Calculated properties

r2SCAN predicts that In<sub>2</sub>MgCa<sub>2</sub> (space group C2/m) has a mean net atomic charge of Ca from Bader analysis of 1.35 e, a mean net atomic charge of Mg from Bader analysis of 1.23 e and a mean net atomic charge of In from Bader analysis of -1.96 e.

r²SCAN+U+rVV10 gives Mn<sub>3</sub>MgI<sub>8</sub> (space group R-3m) a mean net atomic charge of Mg from Bader analysis of 1.68 e, a mean net atomic charge of Mn from Bader analysis of 1.22 e and a mean net atomic charge of I from Bader analysis of -0.67 e.